Computed values

Task: estimate the LAK result for Cl substituting for O (3-fold site) in SrSnO3 [Imma] (1 in 24) (remark: doubtful: it includes the strain energy of another functional's geometry).
Answer: substitution energy E_sub 4.02 eV

Task: estimate the PET-OMat-S (machine-learned potential) result for a silicon dopant on an aluminum site (site 1 of 4) in Al₄PAs₃ [R3m] (under +3% of biaxial strain in the (0001) plane ({111} on the underlying cubic axes), 1 in 16).
Answer: substitution energy E_sub 1.56 eV

Task: estimate the LDA result for an arsenic dopant on a phosphorus site (site 1 of 2) in Mg₃P₂ [Ia-3] (1 in 16) (remark: doubtful).
Answer: substitution energy E_sub 0.15 eV

Q: What does r2SCAN+rVV10 give for an antimony dopant on a selenium site in HfSn₂S₅Se [P3m1] (1 in 4) (remark: doubtful: it includes the strain energy of another functional's geometry)?
A: The substitution energy E_sub is 1.90 eV.

Task: estimate the PBEsol result for an yttrium dopant on a lutetium site in LuCu₅ [I-4m2] (under -2% of biaxial strain in the (001) plane, 1 in 4) (remark: doubtful).
Answer: substitution energy E_sub 0.19 eV

Q: What does PET-OMat-S (machine-learned potential) give for a lithium dopant on a silver site (next to 1 Ag, 7 Cu and 4 Sn) in AuAg₃Cu₈Sn₄ [Cm] (1 in 6)?
A: The substitution energy E_sub is -0.83 eV.

Q: What does r2SCAN+D3(BJ)-ATM give for Sc substituting for Ti (site 2 of 2) in La2Ti2O7 [Cmc21] (1 in 8) (remark: doubtful: it includes the strain energy of another functional's geometry)?
A: The substitution energy E_sub is 2.13 eV.

Q: What does PBE give for a tin dopant on an antimony site (site 2 of 2) in a sheet of Bi₂Sb₂SeSTe₄ (1 in 4) (remark: doubtful)?
A: The substitution energy E_sub is 0.00 eV.

Q: What does PBE give for an arsenic dopant on a silicon site (site 3 of 4) in SnGe₂Si₂ [Cm] (1 in 12) (remark: doubtful)?
A: The substitution energy E_sub is 0.02 eV.